[r2SCAN+rVV10 and r2SCAN] Ag₂SiSe₃ (space group No. 9): conduction-band Fröhlich electron–phonon coupling constant = 0.472, polaronic binding energy of a conduction electron = 9.2 meV, polaron effective mass m*_p (electron) = 0.24 mₑ, average ħω_LO = 19 meV
[r2SCAN] CaTi₂O₅ (space group No. 63): conduction-band Fröhlich electron–phonon coupling constant = 3.08, polaronic binding energy of a conduction electron = 256 meV, polaron effective mass m*_p (electron) = 3.6 mₑ, hole Fröhlich coupling constant = 3.53, polaron binding energy for holes = 301 meV, effective mass of the hole polaron = 5.9 mₑ
[r2SCAN] ZnSc₂O₄ spinel: conduction-band Fröhlich electron–phonon coupling constant = 1.63, polaronic binding energy of a conduction electron = 131 meV, polaron effective mass m*_p (electron) = 0.66 mₑ, hole Fröhlich coupling constant = 3.20, polaron binding energy for holes = 264 meV, effective mass of the hole polaron = 4.5 mₑ
[r2SCAN] CdGeAsP (space group No. 24): conduction-band Fröhlich electron–phonon coupling constant = 0.068, polaronic binding energy of a conduction electron = 2.2 meV, polaron effective mass m*_p (electron) = 0.059 mₑ, hole Fröhlich coupling constant = 0.132, polaron binding energy for holes = 4.2 meV, average ħω_LO = 32 meV
[r2SCAN] CaSbAsO₆ (space group No. 163): conduction-band Fröhlich electron–phonon coupling constant = 1.82, polaronic binding energy of a conduction electron = 130 meV, polaron effective mass m*_p (electron) = 0.62 mₑ, hole Fröhlich coupling constant = 5.83, average ħω_LO = 70 meV
[r2SCAN] SrAlSiH (space group No. 156): conduction-band Fröhlich electron–phonon coupling constant = 0.438, polaronic binding energy of a conduction electron = 21 meV, hole Fröhlich coupling constant = 0.536, polaron binding energy for holes = 26 meV
[r2SCAN] Zn₂In₂O₅ (space group No. 194): conduction-band Fröhlich electron–phonon coupling constant = 1.07, polaronic binding energy of a conduction electron = 59 meV, polaron effective mass m*_p (electron) = 0.24 mₑ, average ħω_LO = 54 meV
[r2SCAN] rutile GeO2 (space group P42/mnm): conduction-band Fröhlich electron–phonon coupling constant = 1.13, polaronic binding energy of a conduction electron = 99 meV, polaron effective mass m*_p (electron) = 0.33 mₑ, hole Fröhlich coupling constant = 2.52, polaron binding energy for holes = 227 meV, effective mass of the hole polaron = 2.3 mₑ
[r2SCAN+rVV10 and r2SCAN] tantalum tetrachloride (space group No. 12): conduction-band Fröhlich electron–phonon coupling constant = 3.06, polaronic binding energy of a conduction electron = 82 meV, polaron effective mass m*_p (electron) = 5.0 mₑ, hole Fröhlich coupling constant = 10.0, average ħω_LO = 25 meV
[r2SCAN] HgAs₂O₆ (space group No. 162): conduction-band Fröhlich electron–phonon coupling constant = 1.20, polaronic binding energy of a conduction electron = 67 meV, polaron effective mass m*_p (electron) = 0.28 mₑ, average ħω_LO = 55 meV
[r2SCAN] LaZn₂PN₄ (space group No. 121): conduction-band Fröhlich electron–phonon coupling constant = 0.851, polaronic binding energy of a conduction electron = 58 meV, polaron effective mass m*_p (electron) = 0.39 mₑ, hole Fröhlich coupling constant = 1.35, polaron binding energy for holes = 92 meV, effective mass of the hole polaron = 1.1 mₑ
[r2SCAN] antifluorite dicalcium stannide: conduction-band Fröhlich electron–phonon coupling constant = 0.552, polaronic binding energy of a conduction electron = 13 meV, polaron effective mass m*_p (electron) = 0.47 mₑ, hole Fröhlich coupling constant = 1.51, polaron binding energy for holes = 35 meV, effective mass of the hole polaron = 4.8 mₑ